Simulation summary

crystal & symmetry & theory & E$_{hull}$ (compound itself excluded from the hull) [meV atom⁻¹] \\
\hline
Na2RuONCl5 & Pmn21 & r2SCAN+rVV10 & 26 \\
Li$_{3}$(NH$_{2}$)$_{2}$Br & No. 71 & HSE06+D3 & 46 \\
CsHSe & No. 129 & DFT (r2SCAN) & 21 \\
double perovskite Ba$_{2}$LuBiO$_{6}$ & - & r2SCAN+rVV10 & -116 \\
Mg2As2O5 & C2/c & DFT (PBE) & 27 \\
BaGaSiH & No. 164 & DFT (r2SCAN) & 11 \\
Ba3SrCuO5 & Cmcm & DFT (r2SCAN) & 36 \\
BaSrSF2 & P3m1 & hybrid DFT (HSE06) & 45 \\